DFT results

Task: estimate the DFT-r2SCAN result for MnFe₃Te₄ (#8).
Answer: distance to the convex hull 107 meV per atom, E_coh per atom 3.43 eV atom⁻¹, theoretical density 5.62 g cm⁻³ and formation energy per atom including spin-orbit coupling -0.137 eV atom⁻¹

Q: What does r2SCAN+rVV10 give for Ca₅PbSe₆ (#12)?
A: The distance to the convex hull is 13 meV per atom, the E_coh per atom is 4.58 eV atom⁻¹, the theoretical density is 4.62 g cm⁻³ and the formation energy per atom including spin-orbit coupling is -2.025 eV atom⁻¹.